Calculated properties

Calculations on Au6 Cu5 (#71) with EAM (force field) yield a unit cell volume (22 atoms) of 328.8 Å³ and a volume per atom of 14.94 Å³.

Calculations on Al7 Cu1 (#225) with r²SCAN+SOC yield a unit cell volume (32 atoms) of 488.6 Å³ and a volume per atom of 15.27 Å³.

With r²SCAN, we obtain for monoclinic YNbO4 a unit cell volume of 295.4 Å³ and a number of atoms in the cell of 24.

With r²SCAN, we obtain for Ba1 Cd2 N2 (#164) a unit cell volume of 89.45 Å³ and a number of formula units Z of 1.

Calculations on α-cristobalite SiO2 (P41212) with non-SCC DFTB (tight binding) yield a unit cell volume (Z = 4) of 162.3 Å³.

With r²SCAN+D3(BJ), we obtain for V6PtCd (Pm-3) a unit cell volume of 111.4 Å³, a number of formula units Z of 1 and a volume per atom of 13.92 Å³.

With LDA, we obtain for NaBeAs (P-6m2) a unit cell volume of 54.39 Å³ and a number of atoms in the cell of 3.

Calculations on C6 Ca1 Cu1 Na1 Si1 (#156) with r²SCAN yield a unit cell volume (Z = 1) of 137.5 Å³.

Calculations on Ba1 Ga1 Pd1 Sn1 (#160) with r²SCAN yield a unit cell volume (hexagonal axes) of 322.9 Å³ and a number of atoms in the cell of 12.

Calculations on Na2NbF6 (P42/mnm) with GGA-PBE yield a unit cell volume of 274.0 Å³, a number of formula units Z of 2 and a volume per atom of 15.22 Å³.

Calculations on γ-Na2BeF4 with r²SCAN yield a unit cell volume (28 atoms) of 343.3 Å³.

With GGA-PBEsol, we obtain for Ba2 Ca1 O12 Sr1 Ti4 (#139) a unit cell volume of 484.9 Å³, a number of formula units Z of 2 and a volume per atom of 12.12 Å³.